Calculated properties

EV93 gives LaVO₃ (#62) (remark: not the ground state) a net moment of 2.00 μB/formula unit.

r2SCAN+rVV10 predicts that La₃PbN (#221) has a net moment of 0.00 μB/formula unit.

DFT (PBE) predicts that MnCuZnAl (#99) (remark: another spin order may be lower) has a net moment of 2.50 μB/formula unit.

r2SCAN+rVV10 gives CaPbPoTe (#123) a net moment of 0.00 μB/formula unit.

optPBE-vdW predicts that MnIr₅ (#10) (remark: other calculations of this phase find no net moment) has a net moment of 1.79 μB/formula unit.

r2SCAN meta-GGA predicts that UAs₂ (#129) (remark: other calculations of this phase find no net moment) has a net moment of 1.62 μB/formula unit.

rVV10 gives HfVS₂Se₂ (#164) (remark: another spin order may be lower) a net moment of 1.03 μB/formula unit.

r2SCAN meta-GGA gives PbTi₂NbO₆ (#155) (remark: another spin order may be lower) a net moment of 1.03 μB/formula unit.

r2SCAN meta-GGA gives Rh2TiSn (I4/mmm) a net moment of 0.00 μB/formula unit.

r2SCAN+rVV10 predicts that LiCdP (P63mc) has a net moment of 0.00 μB/formula unit.

r2SCAN meta-GGA predicts that RbNa2PdO2 (Pnnm) has a net moment of 0.00 μB/formula unit.

r2SCAN+rVV10 predicts that Hg₄ZrCl₆ (#162) has a net moment of 0.00 μB/formula unit.

DFT (PBE) gives VSe (#194) (remark: not the ground state) a net moment of 2.26 μB/formula unit.

r2SCAN meta-GGA gives Li2CoTiO4 (P-1) (remark: another spin order may be lower) a net moment of 3.00 μB/formula unit.

r2SCAN+rVV10 predicts that RuO₂ (#62) has a net moment of 0.00 μB/formula unit.

r2SCAN+U predicts that RbCaNpBr₆ (#163) has a net moment of 4.00 μB/formula unit.